Computed values

Task: estimate the PET-OMAD-S (machine-learned potential) result for B2 MgSc (space group Pm-3m) (remark: without LO-TO splitting).
Answer: ω_max(Γ) 258 cm⁻¹

Task: estimate the r2SCAN+U result for FeBiF₆ (space group R3̄, No. 148).
Answer: ρ 5.18 g/cm³ and energy above the convex hull of competing phases 54 meV per atom